We ran r²SCAN+rVV10 shifted to the HSE06 gap on triclinic C₄₂H₁₈F₈O₄ [P1̄, #2] and found that its refractive index at 589 nm (at 53° from a) is 1.24, its refractive index at 589 nm (at 40° from a) is 2.26 and its refractive index at 589 nm (at 41° from c) is 2.67.
We ran r²SCAN+U on monoclinic Ca₃LaV₄O₁₂ [Pm, #6] and found that its net magnetic moment is 0.00 μB per atom.
We ran r²SCAN+U+rVV10 on trigonal InPuVCl₆ [P3̄1c, #163] and found that its theoretical least direct gap is 1.12 eV and its theoretical band gap with spin-orbit coupling is 0.97 eV.
When BaAuInAl2 [I4mm] is calculated with r2SCAN, the unscreened plasma energy of free electrons is 5.06 eV, the least unscreened plasma energy over polarisations is 4.32 eV, the lowest plasmon is 11.41 eV, the plasmonic quality −ε1/ε2 at 633 nm is 0.23, the sunlight absorbed by an opaque piece is 40 % and the daylight through a 10 nm film is 26 %.
When orthorhombic Pt₂Cu₃Zn₃ [Pmmm, #47] is calculated with r2SCAN, the plasma frequency is 6.47 eV, the rms Fermi velocity is 8.43 ×10⁵ m/s, the resistivity times mean free path is 10.7 ×10⁻¹⁶ Ω m², the lowest plasma frequency is 5.50 eV, the highest plasma frequency is 7.29 eV and the resistivity times mean free path along best axis is 9.29 ×10⁻¹⁶ Ω m².
When trigonal Mg₃AgCu₂ [P3̄m1, #164] is calculated with TASK, the theoretical band gap is 0.00 eV.
We ran r2SCAN on tetragonal SrPt₂SnSb [P4/nmm, #129] and found that its unscreened plasma energy of free electrons is 4.88 eV, its least unscreened plasma energy over polarisations is 4.23 eV, its lowest plasmon is 13.17 eV, its plasmonic quality −ε1/ε2 at 633 nm is 0.42, its sunlight absorbed by an opaque piece is 41 % and its daylight through a 10 nm film is 36 %.
We ran r2SCAN on SrY5Zn6 [Cmmm] and found that its states at the Fermi level is 0.73 per eV per atom.
When a dilute Si dopant in WC-type molybdenum phosphide is calculated with r2SCAN (remark: it replaces P; with a chemical potential of -1.42 eV for the replaced atom), the heat of solution from its element is -0.61 eV.
We ran r2SCAN on monoclinic Al₇Mn₂ [C2/m, #12] and found that its density is 3.856 g/cm³, its mean distance to the nearest neighbour is 2.665 Å, its lattice constant a is 8.745 Å, its lattice constant b is 3.760 Å, its lattice constant c is 8.284 Å and its β of the conventional cell is 109.1 °.
When Rb2LiAlH6 [Fm-3m] is calculated with HSE06, the volume is 13.1 Å³ per atom.
When cubic CoInSb [F4̄3m, #216] is calculated with r2SCAN, the net magnetic moment is 0.00 μB per atom.
We ran r²SCAN+rVV10 on C13H15O4P [P21] and found that its elastic constant (C46) is 1.7 GPa.
When cubic chromium monosilicide [P2₁3, #198] is calculated with MACE-MPA-0 (machine-learned potential), the lowest optical phonon at the zone centre (negative if imaginary) is 155.2 cm⁻¹.
We ran LDA on Ti3VS8 [Immm] and found that its net magnetic moment is 0.04 μB per atom.
When tetragonal CdTh₆Te₅ [P4/mmm, #123] is calculated with r²SCAN+rVV10, the formation energy is -1.04 eV per atom.
We ran r2SCAN on trigonal Sc₂Pd₃Ga [P3̄m1, #164] and found that its plasma frequency is 4.26 eV, its rms Fermi velocity is 4.55 ×10⁵ m/s, its resistivity times mean free path is 13.2 ×10⁻¹⁶ Ω m², its lowest plasma frequency is 4.12 eV, its highest plasma frequency is 4.55 eV and its resistivity times mean free path along best axis is 11.9 ×10⁻¹⁶ Ω m².
We ran r2SCAN on orthorhombic Y₃CuS₂ [Immm, #71] and found that its nearest neighbours (Y–S) is 2.77 Å and its nearest neighbours (Y–Cu) is 2.80 Å.
When orthorhombic Mo₂Pb₃Sb [Fmm2, #42] (keeping the Mo₂Sn₃Sb lattice) is calculated with r2SCAN, the lowest optical phonon at the zone centre (negative if imaginary) is 77.96 cm⁻¹.
When monoclinic Ba₃AsP [P2₁/c, #14] is calculated with r²SCAN+rVV10, the shear modulus is 13.5 GPa, the Young's modulus is 35.3 GPa, the Poisson ratio is 0.31, the density is 4.63 g/cm³, the hydrostatic bulk modulus is 29.5 GPa and the universal anisotropy index is 0.48.
When hexagonal sodium peroxide [P6̄2m, #189] is calculated with r2SCAN, the rms displacement at 298 K (Na, c) is 0.103 Å, the rms displacement at 298 K (Na, perpendicular to c) is 0.102 Å, the rms displacement at 298 K (O, c) is 0.092 Å and the rms displacement at 298 K (O, perpendicular to c) is 0.102 Å.
We ran r2SCAN on BaMgSn [Pnma] and found that its bulk over shear modulus is 1.45, its longitudinal sound speed is 3.71 km/s, its transverse sound speed is 2.23 km/s, its mean sound speed is 2.47 km/s, its Debye temperature is 230 K and its minimum lattice thermal conductivity is 0.45 W/(m K).
We ran r2SCAN on trigonal MnPtRhO₆ [P3̄1c, #163] and found that its field gradient Vzz (O) is -12.3 ×10²¹ V/m², its field gradient's asymmetry (O) is 0.46, its quadrupole coupling size (O) is 7.64 MHz and its highest NQR line (O) is 2.21 MHz.
When a C_{P} center in tetragonal Mg₂SnSiP₄ [I4̄, #82] is calculated with r²SCAN with HSE06 band edges, the unpaired electrons (charge 0) is 1 and the unpaired electrons (charge -1) is 0.00.